{"compound": "Co2Ru3W", "space_group": "P-6m2", "method": "r2SCAN+rVV10", "unit cell volume (6 atoms) [Å³]": 78.48, "volume per atom [Å³]": 13.08}
{"compound": "Mo4Si2CN", "space_group": "P-3m1", "method": "r²SCAN", "conventional cell volume (Z = 1) [Å³]": 100.6}
{"compound": "AlGa3Sm4Sr4O16", "space_group": "P-1", "method": "r²SCAN", "cell volume V [Å³]": 359.2, "number of atoms in the cell": 28, "volume per atom [Å³]": 12.83}
{"compound": "FeCa2O3Cl", "space_group": "P4/nmm", "method": "r2SCAN+U", "conventional cell volume (Z = 2) [Å³]": 202.0}